[PBEsol+DMFT] Pt3Mo (P4/mmm): Sommerfeld constant = 8.024 mJ/(mol K²)
[r²SCAN] Ti4Cr2Ge5 (Ibam): distance to the convex hull = 0.0 meV/atom, cohesive energy per atom = 4.59 eV/atom, density of states at the Fermi level = 0.59 per eV per atom, γ_bare = 15.4 mJ/(mol K²), crystallographic density Dx = 6.57 g cm⁻³